Calculated properties

With PBE, we obtain for CdHfO3 [R32, no. 155] a unit cell volume (hexagonal axes, Z = 6) of 406.8 Å³.